{"compound": "MoO(OH)", "space_group": "Pmn21", "method": "r2SCAN", "unit cell volume (Z = 2) [Å³]": 71.44}
{"compound": "hexagonal Pd2Ge", "space_group": "P-62m", "method": "r2SCAN", "unit-cell volume (9 atoms) [Å³]": 135.6}
{"compound": "NiCr", "space_group": "Pmma", "method": "HSE06", "cell volume V (4 atoms) [Å³]": 42.55}
{"compound": "In2AlN2As", "space_group": "P3m1", "method": "PET-OMat-S (machine-learned potential)", "volume of the conventional unit cell (6 atoms) [Å³]": 107.0, "volume per atom [Å³]": 17.84}
{"compound": "NaZrAsSe", "space_group": "R3m", "method": "HSE06", "volume of the unit cell (hexagonal axes) [Å³]": 278.9, "number of atoms in the cell": 12}
{"compound": "Nd4Ni4O11", "space_group": "P-1", "method": "r²SCAN+U", "conventional cell volume (Z = 2) [Å³]": 443.5}
{"compound": "BeGe20Si10N40", "space_group": "Pm", "method": "r2SCAN", "unit cell volume [Å³]": 816.5, "number of atoms in the cell": 71}
{"compound": "MgBe2Zn2S5", "space_group": "R3m", "method": "PBEsol", "volume of the conventional unit cell (hexagonal axes) [Å³]": 533.8, "number of atoms in the cell": 30}
{"compound": "B1 HfN", "method": "PBE", "unit cell volume (Z = 4) [Å³]": 94.08}
{"compound": "RbAgCdBr4", "space_group": "P21/m", "method": "r²SCAN+rVV10", "unit-cell volume [Å³]": 442.0, "number of atoms in the cell": 14}
{"compound": "Ba8As5Br", "space_group": "I-4", "method": "r²SCAN+rVV10", "volume of the unit cell [Å³]": 983.9, "number of formula units Z": 2}
{"compound": "Tl2PuO4", "space_group": "C2/m", "method": "r²SCAN+U", "unit cell volume [Å³]": 264.9, "number of atoms in the cell": 14}
{"compound": "wurtzite GaN", "space_group": "P63mc", "method": "MS2", "unit-cell volume (4 atoms) [Å³]": 47.37, "volume per atom [Å³]": 11.84}
{"compound": "BN2S2OF7", "space_group": "P21/m", "method": "r²SCAN+rVV10", "unit cell volume [Å³]": 332.3, "number of atoms in the cell": 26}
{"compound": "RuAsTe", "space_group": "P21/c", "method": "r2SCAN", "conventional cell volume (Z = 4) [Å³]": 239.0}
{"compound": "Ru2CoNi2Al5", "space_group": "P4/mmm", "method": "PBEsol", "conventional cell volume (Z = 1) [Å³]": 122.8}